Computed values

[HSEsol] molybdenum sesquisulfide (No. 11): m_spin(Mo) = 0.15 μ_B